Calculated properties

crystal & space group & case & method & remark & result \\
\hline
Be2GeSiAs2P2 & P1 & - & vdW-DF-cx & doubtful: it includes the strain energy of another functional's geometry & ΔE_mix vs. I-4 Be2GeSiP4 and I-4 Be2GeSiAs4 3.430 meV/atom \\
Pb3SSe2 & P-3m1 & - & PET-OMAD-S (machine-learned potential) & - & second-order elastic constant C44 43.34 GPa; ν_H 0.295; polycrystalline longitudinal elastic wave velocity v_l 3.131 km/s; aggregate shear-wave velocity V_S 1.687 km/s; Debye temperature from elastic constants 185.8 K \\
Mn4Pd5Zn & P4/mmm & - & r2SCAN with spin–orbit coupling & - & magnetocrystalline anisotropy K -0.28 MJ/m³; E_MAE -0.062 meV per magnetic atom \\
PuBr3-type dysprosium chloride & - & hole carriers & r2SCAN with spin–orbit coupling & - & maximum S²σ/τ at 300 K 8.3 ×10¹⁰ W/(m K² s); maximum S²σ/τ at 600 K 20 ×10¹⁰ W/(m K² s); maximum S²σ/τ at 900 K 32 ×10¹⁰ W/(m K² s) \\
BaLaCuS3 & Pnma & (001) surface, ending in Ba over S, from the bulk band edges & r2SCAN & - & VBM depth below vacuum 2.8 eV \\
NbV4Ni & F-43m & - & HSE06 & - & theoretical band-gap energy 0.0 eV \\
Pb2AcPaS6 & R3 & - & r2SCAN+rVV10 & - & number of electrons in occupied 6s states per Pb atom 1.9; normalized first moment of the occupied Pb 6s projected density of states about the VBM -6.34 eV; number of electrons in occupied 6p states per Pb atom 1.4; number of electrons in occupied 6d states per Ac atom 1.7; number of electrons in occupied 5f states per Ac atom 0.5; normalized first moment of the occupied Ac 5f projected density of states about the VBM -2.91 eV \\
kilchoanite (tricalcium disilicate) & - & - & r2SCAN & - & shear modulus of elasticity 49 GPa; Young's modulus E 124 GPa \\
TaTiPd2Cu2Al2 & P-4m2 & - & PET-MAD-S 1.6 (machine-learned potential) & - & Voigt–Reuss–Hill shear modulus 51.83 GPa; Young's modulus (Voigt–Reuss–Hill average) 140.4 GPa; second-order elastic constant C11 252.4 GPa; second-order elastic constant C12 82.22 GPa; second-order elastic constant C13 145.5 GPa; second-order elastic constant C33 198.4 GPa \\
Ga3N2P & Cmc21 & - & PET-OMAD-S (machine-learned potential) & - & V/N 14 Å3/atom \\
Dy2OS2 & P21/c & - & r2SCAN & - & number of electrons in occupied 5d states per Dy atom 1.6; normalized first moment of the occupied Dy 5d projected density of states about the VBM -3.23 eV; number of electrons in occupied 2p states per O atom 4.9; normalized first moment of the occupied O 2p projected density of states about the VBM -3.15 eV; number of electrons in occupied 3p states per S atom 4.8; normalized first moment of the occupied S 3p projected density of states about the VBM -1.78 eV \\
Pd4BiSe & Imma & - & r2SCAN & - & density of states at the Fermi energy including spin-orbit interaction 0.39 per eV per atom \\
Pd2Ag5Au2 & P-1 & - & r2SCAN & - & Bader volume averaged over Pd sites 16.5 Å^3; Bader volume averaged over Ag sites 16.0 Å^3; Bader volume averaged over Au sites 18.7 Å^3 \\
Na6Bi2O & R-3 & (0001) surface plane & r2SCAN+rVV10 & - & E_surf 0.4 J/m² \\
Dy3Ni2Ga3 & Cmcm & - & HSE06 & - & bulk modulus calculated with the HSE06 hybrid functional 86 GPa; shear modulus (HSE06) 29 GPa; Young's modulus E from the HSE06 hybrid functional 78 GPa \\
Na2CaPbF8 & Pmmm & - & r2SCAN with spin–orbit coupling & - & r2SCAN band gap with spin-orbit coupling 1.85 eV \\